DFT results

barium metavanadate [C2/m, no. 12], free carriers (electrons) by r2SCAN with spin–orbit coupling (remark: The electrons are so heavy that they may hop rather than move in bands, which the calculation assumes) -> Seebeck coefficient at 600 K and a carrier concentration of 1e+18 cm⁻³ -909 μV K⁻¹, Seebeck coefficient at 600 K and a carrier concentration of 1e+19 cm⁻³ -710 μV K⁻¹, Seebeck coefficient at 600 K and a carrier concentration of 1e+20 cm⁻³ -512 μV K⁻¹, Seebeck coefficient at 600 K and a carrier concentration of 1e+21 cm⁻³ -311 μV K⁻¹
Zn2Mo3O8 [P63mc, no. 186], free carriers (electrons) by HSE06 with spin–orbit coupling (remark: The electrons are so heavy that they may hop rather than move in bands, which the calculation assumes) -> (PF/τ)_max (300 K) 17 ×10¹⁰ W/(m K² s), (PF/τ)_max (600 K) 14 ×10¹⁰ W/(m K² s), (PF/τ)_max (900 K) 13 ×10¹⁰ W/(m K² s)
C14H15N3O [P21, no. 4] by r2SCAN+rVV10 -> E_f -0.1 eV per atom
In6PSb5 [C222, no. 21], at 1.5 GPa by PET-OMat-S (machine-learned potential) (remark: without LO-TO splitting) -> highest phonon wavenumber at q = 0 (without LO–TO splitting) 283 cm⁻¹